Q: What does WC give for Ni₃Co₂ (C2/m, no. 12)?
A: The net magnetic moment μ is 1.06 μB/atom.